Formula, Symmetry, Method, Result
Re2Be4C3, "P63/mmc, no. 194", r²SCAN, magnetic moment 0.00 μB per formula unit
K2NiF4-type Sr2TiO4, -, r²SCAN+U, magnetic moment 0.00 μB/formula unit